First-principles data

crystal, symmetry, functional, result, experiment
NpGaNaO₅, C2/c, r2SCAN+U, largest spin magnetic moment in an atom-centered sphere 1.05 μ_B; energy change from the most favourable altermagnetic order to the most favourable competing order -0.5 meV per magnetic atom, -
VO2, P-1, r2SCAN+U, largest spin magnetic moment in an atom-centered sphere 1.42 μ_B, -
PaK₂Po₃, C2/m, r2SCAN+rVV10, largest spin magnetic moment in an atom-centered sphere 1.12 μ_B, -
Mn(H₂PO₄)₂·4H₂O, P1̄, r2SCAN+U+rVV10, largest spin magnetic moment in an atom-centered sphere 4.27 μ_B, -
Ce4Te3S4, C2/m, r2SCAN+rVV10, largest spin magnetic moment in an atom-centered sphere 1.00 μ_B; energy change from the most favourable altermagnetic order to the most favourable competing order -0.8 meV per magnetic atom, -
IrRh₅Cr₂, Amm2, r2SCAN meta-GGA, largest spin magnetic moment in an atom-centered sphere 2.49 μ_B, -
NpCsF₅, C2/c, r2SCAN+U, largest spin magnetic moment in an atom-centered sphere 2.53 μ_B; avg. spin splitting (VBM − 1 eV to VBM) 0.000 eV; mean spin splitting ⟨ΔEs⟩ of the empty bands (lowest 1 eV) 0.00 eV; energy change from the most favourable altermagnetic order to the most favourable competing order 0.0 meV per magnetic atom, -
GdTlSe₂, R3̄m, r2SCAN+rVV10, largest spin magnetic moment in an atom-centered sphere 6.99 μ_B, -
Gd2Mn3Sb4S12, P-1, r2SCAN meta-GGA, largest spin magnetic moment in an atom-centered sphere 6.99 μ_B, -
Rh₅MoV₆, P2/m, r2SCAN meta-GGA, largest spin magnetic moment in an atom-centered sphere 0.74 μ_B; energy change from the most favourable altermagnetic order to the most favourable competing order -6.5 meV per magnetic atom, -
Ba2Fe2Si2C, C2/m, r2SCAN meta-GGA, largest spin magnetic moment in an atom-centered sphere 1.61 μ_B, -
MoSr₂Na₃O₆, C2/m, r2SCAN+U, largest spin magnetic moment in an atom-centered sphere 0.57 μ_B, -
CsO₈, C2/m, r2SCAN meta-GGA, largest spin magnetic moment in an atom-centered sphere 0.50 μ_B, -
TiTa2VC4, P2/m, r2SCAN meta-GGA, largest spin magnetic moment in an atom-centered sphere 0.73 μ_B, -
AgCoY₂C, P4/mmm, r2SCAN meta-GGA, largest spin magnetic moment in an atom-centered sphere 1.04 μ_B, -
ZnIrCoNb, F4̄3m, r2SCAN meta-GGA, largest spin magnetic moment in an atom-centered sphere 1.59 μ_B, -
NpNa₃O₄, Fmmm, r2SCAN+U, largest spin magnetic moment in an atom-centered sphere 1.72 μ_B, -
Ir₅CoHf₆, P2/m, r2SCAN meta-GGA, largest spin magnetic moment in an atom-centered sphere 1.64 μ_B, -
Gd₂Cl₃, C2/m, r2SCAN+rVV10, largest spin magnetic moment in an atom-centered sphere 7.19 μ_B, "Gd2Cl3 (phase not stated): ordered moment = 5.5 μB (single crystal, for Gd, Gd1 site (octahedra bases), not saturated at 14.5 K, neutron diffraction)"
Ir₄Cr₃W, I4/mmm, r2SCAN meta-GGA, largest spin magnetic moment in an atom-centered sphere 2.73 μ_B, -
CrBr₂F₂, Cmmm, r2SCAN+U+rVV10, largest spin magnetic moment in an atom-centered sphere 2.42 μ_B, -
C₁₀H₁₄CoN₈O₂, P1̄, r2SCAN+rVV10, largest spin magnetic moment in an atom-centered sphere 2.58 μ_B, -
Fe₅Mn₃, Pmm2, r2SCAN meta-GGA, largest spin magnetic moment in an atom-centered sphere 3.37 μ_B, -
FeYC₂, Amm2, r2SCAN meta-GGA, largest spin magnetic moment in an atom-centered sphere 1.80 μ_B, -